At the SCAN level, a neutral Se vacancy (next to 4 Ni) in Ni5 Pd1 Se8 in I-4m2 (pure-element reservoirs, 28-atom supercell) (remark: doubtful: it includes the strain energy of another functional's geometry) shows a formation enthalpy of 1.8 eV.

According to r²SCAN-L, a neutral Au vacancy (site 2 of 2) in Au6 In1 Mg1 in P-6m2 (pure-element reservoirs, 24-atom supercell) (remark: doubtful: it includes the strain energy of another functional's geometry) has a formation enthalpy of 0.2 eV.